Computed values

zinc blende ZnS (F-43m) (-3% [001] uniaxial strain) was studied in Stillinger-Weber (force field), where its strain energy equals 3.065 meV/atom and its σ_uniaxial (tensile > 0) equals -1.657 GPa.
Ge₂SiN₄ (Cc) (under biaxial strain of -1.5% in the (001) plane) was studied in PET-OMAD-S (machine-learned potential), where its strain energy equals 6.848 meV/atom and its average in-plane stress (tensile positive) equals -6.958 GPa.
delafossite CuAlO2 (R-3m) (-1% biaxial strain in the (0001) plane) was studied in DFT-LDA, where its strain energy equals 2.257 meV/atom and its average in-plane stress (tensile positive) equals -3.844 GPa.
Within PBE+D3(BJ), tetragonal SiS2 (I-42d) (-4.5% biaxial strain in the (001) plane, other dimensions held) is found to have a strain energy of 18.81 meV/atom and an average in-plane stress (tensile positive) of -3.573 GPa.
Within PET-OMat-S (machine-learned potential), MnFeNi2 (Pmmm) (+1.2% shear strain between [010] and [001]) (remark: not the ground state; doubtful: it relaxed to a cell whose proportions differ from the given one's by over 8%) is found to have a strain energy of 0.563 meV/atom and a shear stress of 1.256 GPa.
zinc blende indium(III) phosphide (under biaxial strain of -0.75% in the (111) plane) was studied in WC, where its strain energy equals 1.274 meV/atom and its average in-plane stress (tensile positive) equals -1.062 GPa.
Within CHGNet 0.3.0 (machine-learned potential), NiS (Fm-3m) (-1% biaxial strain in the (001) plane) is found to have a strain energy of 5.786 meV/atom and an average in-plane stress (tensile positive) of -5.872 GPa.
Within PBE+D3, aluminum antimonide (F-43m) (+3% axial strain along [110] at fixed cross-section) is found to have a strain energy of 7.720 meV/atom and a σ_uniaxial (tensile > 0) of 2.744 GPa.